Simulation summary

Ta2CrAl3 (space group R-3m, no. 166) by r²SCAN => Weiss temperature -712 K
Ba2LuRuO6 (space group Fm-3m, no. 225) by r²SCAN => Weiss temperature -270 K
graftonite Fe3(PO4)2 (space group P2_1/c, no. 14) by r²SCAN+U => Weiss temperature -30 K
Tl2Zn3TcF12 (space group R-3m) by r²SCAN => Weiss temperature -0.63 K